Simulation summary

## MgHgSn2As4 (I-4), p-type conduction
r2SCAN+SOC results
remark: The undoped crystal's own electrons and holes change the coefficient by 10 μV/K or more up to 10¹⁸ per cm³ at 300 K, up to 10¹⁹ at 600 K and up to 10²⁰ at 900 K, and the second set's often at heavier doping and lower temperature too. Those values, of which some even have their sign reversed, hang on the gap, and on giving electrons and holes the same relaxation time. r2SCAN usually makes a gap too narrow. HSE06 gives these bands a gap of 0.41 eV
largest ratio of power factor to scattering time at 300 K with a thermopower of at least 100 μV/K in magnitude: 7.0 ×10¹⁰ W/(m K² s)
largest ratio of power factor to scattering time at 600 K with a thermopower of at least 100 μV/K in magnitude: 30 ×10¹⁰ W/(m K² s)

## barylite-1O (BaBe2Si2O7), at 600 K
r2SCAN results
lattice heat conductivity: 3.3 W/(m·K)
lattice thermal conductivity without isotope scattering: 3.3 W/(m·K)
lattice contribution to the thermal conductivity with 100 nm grains: 2.8 W/(m·K)
lattice thermal diffusivity: 1.0 mm²/s
isochoric heat capacity per unit volume: 3.17 MJ/(m³ K)
heat-capacity-weighted anharmonic linewidth-to-frequency ratio in percent: 2.4

## Sc2MnAl3 (R-3m)
r2SCAN results
calculated VBM–CBM gap: 0.00 eV

## TiBr2 (P-3m1)
AM05 results
remark: it relaxed far from the starting structure
cell volume per atom: 35.5 Å³ per atom

## CaCoTeO6 (Cc)
r2SCAN+U shifted to the HSE06 gap results
n_∞: 2.13
high-frequency relative permittivity: 4.53
refractive index at 589 nm: 2.25
birefringence Δn at long wavelengths: 0.213
Δn(589 nm): 0.272
Abbe number (ν_d): 11

## V2AlC MAX phase (P63/mmc), -3% uniaxial strain along [11-20]
SOGGA results
frequency of the lowest Γ-point optical mode (negative values denote imaginary frequencies): 111.0 cm⁻¹

## K2Y2NpS6 (C2/m), Np-237 Mossbauer data
r2SCAN+rVV10 results
Np isomer shift δ (vs. NpAl2): -4 mm/s

## SrCaTi2SnO8 (Cm)
HSE06 results
avg. distance from Ca to its 6 NNs: 2.403 angstrom
avg. distance from Sr to its 6 NNs: 2.473 angstrom

## non-crystalline Ge38Se62 (at.%)
r2SCAN+rVV10 results
remark: a learned potential made the glass
mean Born charge of Ge: 2.35 e
mean Born charge of Se: -1.44 e

## Cs2La2Ta3NbO14 (Cm)
r2SCAN results
magnetic moment per atom: 0.00 μ_B/atom

## wurtz-stannite Cu2FeSiS4
r2SCAN results
electron effective mass m_n* (density of states): 19 m_0
effective density of states in the conduction band at 300 K: 2.1e+21 per cm³
energy offset of the next same-spin conduction band: 0.00 eV
effective mass (holes): 7.1 m_0
valence band DOS mass: 10 m_0
hole effective density of states (Nv) at 300 K: 8.3e+20 per cm³

## LiCu2VSe4 (P-42m)
r2SCAN results
energy above the convex hull: 3 meV per atom
cohesive energy E_c: 3.78 eV atom⁻¹
ρ: 4.36 g cm⁻³

## Sr2RhF8 (C2/m)
r2SCAN results
energy above the convex hull: 19 meV per atom
cohesive energy E_c: 4.57 eV atom⁻¹
ρ: 4.23 g cm⁻³

## Y2HfNiCu2Al3 (Amm2)
r2SCAN results
cell volume per atom: 17.8 Å³ per atom

## ZrCo6Zn6 (Immm)
r2SCAN results
Zr 4d orbital occupancy per atom: 3.5
occupied Zr 4d band center relative to the Fermi level: -2.35 eV
Co 3d orbital occupancy per atom: 7.9
occupied Co 3d band center relative to the Fermi level: -2.59 eV
Zn 3d orbital occupancy per atom: 10
occupied Zn 3d band center relative to the Fermi level: -7.51 eV

## half-Heusler ZrPdPb, at 600 K
r2SCAN results
lattice heat conductivity: 4.8 W/(m·K)
lattice thermal conductivity without isotope scattering: 4.8 W/(m·K)
lattice contribution to the thermal conductivity with 100 nm grains: 2.9 W/(m·K)
lattice thermal diffusivity: 2.6 mm²/s
isochoric heat capacity per unit volume: 1.84 MJ/(m³ K)
heat-capacity-weighted anharmonic linewidth-to-frequency ratio in percent: 1.3